## Na2Hf2Sb2O (I4/mmm)
DFT (r2SCAN) results
formation energy: -1.3 eV atom⁻¹

## Mg3Hg2In (Pmma)
DFT-PBEsol results
formation energy: -0.2 eV atom⁻¹

## ZrGa (I41/amd)
DFT (r2SCAN) results
formation energy: -0.7 eV atom⁻¹

## K2NiS2 (Ibam)
r²SCANh results
formation energy: -1.1 eV atom⁻¹

## TlLuSe2 (Fd-3m)
r²SCAN+rVV10 results
formation energy: -1.5 eV atom⁻¹

## NaAgRe2O8 (I-4)
r²SCAN+rVV10 results
formation energy: -1.7 eV atom⁻¹

## NbRe2 (I4/mmm)
DFT (r2SCAN) results
formation energy: -0.1 eV atom⁻¹

## AgGaSnSe4 (I-4)
DFT (r2SCAN) results
formation energy: -0.5 eV atom⁻¹

## LiAg4SbO4 (P2/c)
r²SCAN+rVV10 results
formation energy: -1.0 eV atom⁻¹

## Y4OsBr4 (C2/c), NSP calculation
DFT-PBE results
formation energy: -1.3 eV atom⁻¹

## Ti2In5 (P4/mbm)
r²SCAN+rVV10 results
formation energy: -0.3 eV atom⁻¹

## Bi2Te2S (C2/m)
r²SCAN+rVV10 results
formation energy: -0.3 eV atom⁻¹

## Na2MnIrO6 (P21/c)
DFT (r2SCAN) results
formation energy: -1.5 eV atom⁻¹

## Ir2As (Fm-3m)
DFT (r2SCAN) results
formation energy: 0.0 eV atom⁻¹

## ordered Sn0.5Ge0.5O2 (Cmmm)
DFT-PBEsol results
formation energy: -1.7 eV atom⁻¹

## Ga2AsS2 (P-3m1)
r²SCAN+rVV10 results
formation energy: -0.6 eV atom⁻¹